Crystal & Space group & Case & Theory & Remark & Result \\
\hline
HfSnO$_{4}$ & I$\bar{4}$m2 & - & HSE06 hybrid DFT & - & calculated bandgap energy 4.88 eV \\
Ti$_{2}$Ni$_{2}$CuAl$_{5}$ & P4/mbm & - & r2SCAN meta-GGA & - & occupation n_3p per Al atom 2.5; aluminum 3p band centre (filled states only, Fermi level at zero) -3.79 eV \\
BaGeP$_{2}$ & C2/c & - & r2SCAN+rVV10 & - & atomic volume 25.7 Å^3/atom \\
Al$_{3}$PO$_{7}$ & R3m & neutral Al vacancy, 33-atom host supercell, chemical potentials taken from the elemental phases & vdW-DF-C09 & - & E$_{f}$ 12.82 eV \\
LaAlO3 & R-3c & Sn migration by the interstitial mechanism, rhombohedral, charge 0 & r2SCAN meta-GGA & r2SCAN's barrier changed by -0.60 eV from the smaller supercell to the larger, so it may not be converged in the cell's size & three-dimensional migration energy 1.90 eV \\
Y2Zr & I4/mmm & - & r2SCAN meta-GGA & - & shear elastic modulus 22.0 GPa; Young's modulus of elasticity 56.0 GPa; Poisson ratio 0.27; crystal density 5.00 g cm⁻³; bulk modulus (K) 40.2 GPa; Ranganathan–Ostoja-Starzewski anisotropy index 1.8 \\
Y$_{4}$AsPTe$_{2}$ & P2/m & - & r2SCAN+rVV10 & - & C44 64.2 GPa; C55 63.1 GPa; C66 51.5 GPa; C15 -21.5 GPa; C25 22.1 GPa; C35 0.4 GPa \\
P4$_{2}$/mnm TaO$_{2}$(110)/P2$_{1}$/c Pb$_{2}$O$_{3}$(10$\bar{2}$) & - & - & r2SCAN+rVV10 & - & shortest distance across the interface 1.75 Å; potential step due to the interface dipole -1.73 eV \\
Zn$_{2}$FeCr$_{3}$O$_{8}$ & R$\bar{3}$m & 600 K & r2SCAN+U & - & lattice thermal conductivity (κ$_{l}$) along [100] 15 W/(m K); lattice thermal conductivity along [010] 15 W/(m K); lattice part of the thermal conductivity along c 14 W/(m K) \\
KFePtO4 & P21/m & - & r2SCAN+U & - & enthalpy of formation -1.39 eV/atom \\
Mg$_{2}$GaGe & Amm2 & - & r2SCAN meta-GGA & - & atomic volume 19.7 Å^3/atom \\
I4$_{1}$md NbP(001)/Cmce LaOS(111) & - & - & r2SCAN+rVV10 & - & shortest distance across the interface 1.88 Å; potential step due to the interface dipole 1.92 eV \\
Sr$_{5}$TeSe$_{4}$ & I4/m & - & HSE06 hybrid DFT & - & ion-clamped dielectric constant 4.81; index of refraction 2.19; birefringence δ 0.005; below-bandgap Fresnel reflectance 0.140; optical polarizability 42.4 Å³ per formula unit \\
Ir$_{3}$PtP$_{2}$ & I4$_{1}$md & - & r2SCAN meta-GGA & - & crystal density 15.98 g cm⁻³; decomposition energy (negative if stable) 20 meV/atom; atomization energy per atom 6.10 eV/atom; DOS at E$_{F}$ 0.17 per eV per atom \\
Na$_{2}$MoBr$_{6}$ & R$\bar{3}$ & - & r2SCAN+rVV10 & - & minimum optical phonon frequency ω$_{min}$ at the Γ point (imaginary modes negative) 31.36 1/cm \\
mercury beryllium telluride HgBeTe₂ & Pmc2₁ & - & r2SCAN+rVV10 & - & hole effective mass along a 0.16 m_e; b-axis hole effective mass 1.1 m_e; m$_{h}$* along c 1.2 m_e \\
OsSbSe & P2$_{1}$/c & - & HSE06 hybrid DFT & - & calculated bandgap energy 1.79 eV \\
Zr2V3Ni & R-3m & - & r2SCAN meta-GGA & - & C11 178 GPa; C12 95.1 GPa; C13 106 GPa; C33 258 GPa; C44 50.7 GPa; C14 -2.1 GPa \\
Hf$_{2}$PtNiGe$_{2}$ & R3m & - & HSE06 hybrid DFT & - & calculated bandgap energy 1.03 eV \\
Co3Pt12Cu & P4/mmm & - & r2SCAN meta-GGA & - & density of states at the Fermi energy 0.85 per eV per atom \\
Zr2Mn4P3 & P-62m & - & r2SCAN meta-GGA & - & occupation n_4d per Zr atom 3.3; zirconium 4d band centre (filled states only, Fermi level at zero) -2.93 eV; occupation n_3d per Mn atom 5.9; manganese 3d band centre (filled states only, Fermi level at zero) -2.25 eV; occupation n_3p per P atom 3.8; phosphorus 3p band centre (filled states only, Fermi level at zero) -4.94 eV \\
Mg$_{4}$La$_{2}$PtCd & Amm2 & - & HSE06 hybrid DFT & - & enthalpy of formation -0.49 eV/atom \\
LuTaO$_{4}$ & I$\bar{4}$m2 & - & MACE-MPA-0 (machine-learned potential) & - & minimum optical phonon frequency ω$_{min}$ at the Γ point (imaginary modes negative) 59.66 1/cm \\
FeTi$_{2}$O$_{5}$ & C2/c & 300 K & r2SCAN+U & - & κ$_{L}$ ∥ a (within one 100 nm grain) 4.0 W/(m K); b-axis lattice thermal conductivity of a single 100 nm grain 4.5 W/(m K); lattice thermal conductivity along the c axis within a single 100 nm grain 5.2 W/(m K) \\
MgFeAlO4 & P4122 & - & r2SCAN+U & - & shear elastic modulus 96.9 GPa; Young's modulus of elasticity 250 GPa; Poisson ratio 0.29; crystal density 4.10 g cm⁻³; bulk modulus (K) 197 GPa; Ranganathan–Ostoja-Starzewski anisotropy index 0.43 \\
VMo$_{3}$Se$_{5}$Te$_{3}$ & P3m1 & - & HSE06 hybrid DFT & - & net magnetization 0.15 Bohr magnetons per atom \\
NbS$_{4}$ & C2/c & 600 K & r2SCAN+rVV10 & - & κ$_{L}$ ∥ a (within one 100 nm grain) 4.4 W/(m K); b-axis lattice thermal conductivity of a single 100 nm grain 0.46 W/(m K); lattice thermal conductivity along the c axis within a single 100 nm grain 0.55 W/(m K) \\
brookite TiO$_{2}$ & - & 300 K & r2SCAN meta-GGA & - & median phonon MFP for thermal transport 24 nm; median group velocity of heat-carrying phonons 4.1 km s⁻¹; median relaxation time τ of the heat carriers 3.8 ps \\
BaMn$_{2}$P$_{2}$ & I4/mmm & - & optB86b-vdW & - & net magnetization 0.57 Bohr magnetons per atom \\
SbSe$_{2}$ & R$\bar{3}$m & free-standing 2D crystal, 1L nanosheet & r2SCAN+D3(BJ) & - & cleavage energy E$_{cl}$ 0.35 J/m² \\
NiSnP & P2$_{1}$/c & - & r2SCAN meta-GGA & - & density of states at the Fermi energy 0.15 per eV per atom \\
Sc$_{3}$RhGa$_{12}$ & P4/mmm & - & r2SCAN meta-GGA & - & Sc 3d partial density of states at the Fermi level per eV per Sc atom 0.51; Rh 4d partial density of states at the Fermi level per eV per Rh atom 0.67; Ga 4s partial density of states at the Fermi level per eV per Ga atom 0.10; Ga 4p partial density of states at the Fermi level per eV per Ga atom 0.21 \\